Simulation summary

| Formula | Symmetry | Method | Remark | Result |
|---|---|---|---|---|
| Na3 P2 V1 | Ibam | DFT (PBE) | - | volume of the unit cell 522.5 Å³; number of formula units Z 4 |
| Cd16 S15 Te1 | Im-3m | r²SCAN+rVV10 | - | cell volume 1311 Å³; number of formula units Z 2 |
| S7 Sc37 Si30 | Amm2 | r2SCAN meta-GGA | - | volume of the conventional unit cell (Z = 2) 2796 Å³; volume per atom 18.89 Å³ |
| hexagonal lanthanum bromide | P6_3/m | r2SCAN meta-GGA | - | unit cell volume (8 atoms) 254.3 Å³; volume per atom 31.79 Å³ |
| Cl6 Ga1 Tl1 | P2_12_12 | r²SCAN+rVV10 | - | cell volume V 465.6 Å³; number of formula units Z 2; volume per atom 29.10 Å³ |
| Al1 Cd1 Cu1 Hg1 Se4 | I-4 | DFT (PBEsol) | - | unit cell volume 393.9 Å³; number of formula units Z 2 |
| Bi3 K8 O24 Pa5 | P4/m | r2SCAN meta-GGA | - | unit-cell volume 626.8 Å³; number of formula units Z 1 |
| Al1 As4 Ga1 In2 | Cm | DFT (PBEsol) | - | unit-cell volume 406.2 Å³; number of formula units Z 2 |
| TiMo | R-3m | MACE-MPA-0 (machine-learned potential) | - | cell volume V (hexagonal axes, Z = 3) 96.32 Å³ |
| Ag2BrCl | P4/mmm | GFN1-xTB (tight binding) | - | cell volume (4 atoms) 94.07 Å³ |
| Mo1 Si4 W1 | Cmmm | DFT (PBEsol) | - | cell volume 160.5 Å³; number of formula units Z 2 |
| Mo2 N3 Zr1 | P-6m2 | GAM | - | volume of the conventional unit cell (Z = 2) 129.6 Å³ |
| SrLa2S2H4 | I4/mmm | HSE06 hybrid DFT | - | volume of the conventional unit cell 314.3 Å³; number of formula units Z 2; volume per atom 17.46 Å³ |
| Co6 Mo1 Ti1 | P-6m2 | EAM (force field) | - | unit cell volume 99.04 Å³; number of formula units Z 1 |
| CrTaO4 | I-4m2 | MACE-MPA-0 (machine-learned potential) | - | unit cell volume 149.5 Å³; number of formula units Z 2; volume per atom 12.46 Å³ |
| Pb6 S1 Se5 | P-62m | MACE-MPA-0 (machine-learned potential) | - | conventional cell volume (12 atoms) 360.0 Å³ |
| Na2 P1 Te4 Tl1 | I-42m | DFT-LDA | doubtful: it relaxed to a cell whose proportions differ from the given one's by over 8% | volume of the unit cell (16 atoms) 494.1 Å³ |
| Hf3NbAl2C2 | P3m1 | DFT (PBEsol) | - | unit cell volume 125.6 Å³; number of formula units Z 1; volume per atom 15.70 Å³ |
| BaLiSn | P63/mmc | DFT (PBEsol) | - | unit cell volume 184.9 Å³; number of formula units Z 2 |
| Ni4RhAl5 | P4/mmm | DFT (PBEsol) | - | unit cell volume (Z = 1) 120.4 Å³; volume per atom 12.04 Å³ |
| Ca1 I1 N1 Sr1 | R-3m | HSE06 hybrid DFT | - | unit cell volume (hexagonal axes) 594.8 Å³; number of formula units Z 6 |
| Pb3ZnSTe3 | R3m | r²SCAN0 | doubtful: this method may have relaxed the cell to another structure than the given one | conventional cell volume (hexagonal axes) 746.6 Å³; number of formula units Z 3 |
| ScIn2GaN4 | C2/m | r2SCAN meta-GGA | - | unit-cell volume 184.7 Å³; number of formula units Z 2 |
| Br2 H1 K1 | I4/mcm | PET-MAD-S 1.6 (machine-learned potential) | - | unit cell volume (16 atoms) 443.3 Å³; volume per atom 27.70 Å³ |
| Ce1 Mo1 N2 | Pnma | r2SCAN meta-GGA | - | cell volume V (16 atoms) 202.2 Å³; volume per atom 12.64 Å³ |
| Mo1 Se1 Te1 | P-6m2 | DFT-LDA | - | unit cell volume (Z = 2) 128.4 Å³ |
| Al2 Ga1 N2 P1 | Cm | PET-OMAD-S (machine-learned potential) | - | conventional cell volume 327.3 Å³; number of atoms in the cell 24; volume per atom 13.64 Å³ |
| TaMoO | P21/c | r2SCAN meta-GGA | - | conventional cell volume (72 atoms) 1035 Å³ |
| RaGaO6I | P312 | DFT (PBEsol) | - | unit cell volume 138.4 Å³; number of formula units Z 1 |
| At1 Br1 Cl1 Fr1 | R3m | r2SCAN meta-GGA | - | unit cell volume (hexagonal axes) 493.8 Å³; number of formula units Z 3 |
| K1 Na1 O5 Ti2 | Cm | r2SCAN meta-GGA | - | conventional cell volume (18 atoms) 266.4 Å³ |
| Au5 Cs2 In8 | P3m1 | r2SCAN meta-GGA | - | conventional cell volume (Z = 1) 443.6 Å³ |